formula  symmetry  case  method  remark  result
Ba12CuAu5  C2/m  -  r2SCAN+rVV10  -  total spin magnetization with SOC 0.43 μB per formula unit
amorphous SiO2-La2O3-TiO2 (molar ratio 65.9:17.6:16.5)  -  -  r2SCAN+rVV10  a learned potential made the glass; this method failed its lab check; its conductivities tend to be low  k_AF (T = 100 K) 0.372 W/m·K; k_AF (T = 150 K) 0.497 W/m·K; k_AF (T = 200 K) 0.584 W/m·K; k_AF (T = 250 K) 0.646 W/m·K; k_AF (T = 400 K) 0.755 W/m·K; k_AF (T = 500 K) 0.795 W/m·K
SrMg5Bi4  P-3m1  -  r2SCAN+rVV10  -  elastic tensor component C11 70.3 GPa; elastic tensor component C12 32.4 GPa; elastic tensor component C13 20.8 GPa; elastic tensor component C33 73.0 GPa; elastic tensor component C44 18.3 GPa; elastic tensor component C14 -3.1 GPa
NbIrZn  P-62m  -  HSE06 hybrid DFT  -  computed energy gap 0.0 eV
Li3PSe4 (lithium tetraselenophosphate)  I-42m  -  SevenNet-0 (machine-learned potential)  without LO-TO splitting  maximum zone-center phonon frequency (no LO-TO splitting) 351 cm^-1
Na3Al(HPO4)(PO4)(OH)  C2/m  (100) surface, ending in half a plane of Na over 2 O, from the bulk band edges  r2SCAN meta-GGA  -  surface electron affinity (EA) 0.9 eV
MnVO(PO4)  P-1  -  HSE06 hybrid DFT  -  computed minimum direct band gap 3.15 eV
Mg4WRh5  P4/mmm  -  r2SCAN meta-GGA  -  abs. cross section per particle volume (small sphere in water, 400–700 nm) 19 μm²/μm³; abs. cross section per particle volume (small sphere in water, 700–1350 nm) 5.1 μm²/μm³
ScMgNi2  P4/mmm  -  r2SCAN meta-GGA  -  DOS at E_F 0.57 per eV per atom
TlGaSSe  C2/m  -3% [100] uniaxial strain  optB86b-vdW  -  computed lowest direct bandgap 0.810 eV
alpha-CrPO4-type SrCo2Fe(PO4)3  -  600 K  r2SCAN+U  -  upper cut-off frequency enclosing 50% of the integrated spectral thermal conductivity κ(ω) for 100 nm grains 73 cm^-1; upper cut-off frequency enclosing 90% of the integrated spectral thermal conductivity κ(ω) for 100 nm grains 429 cm^-1
Na3LiTc2O6  C2/m  -  r2SCAN meta-GGA  -  separation of the two highest valence bands in the VBM spin channel 0.06 eV